DFT results

- YbPt<sub>3</sub> [Pm-3m]: DFT (r2SCAN) energy of formation -0.87 eV per atom
- diamond-cubic carbon, interstitial Fe diffusion, q=+1, unpaired electrons: 1: DFT (r2SCAN) migration barrier (in all three dimensions) 1.41 eV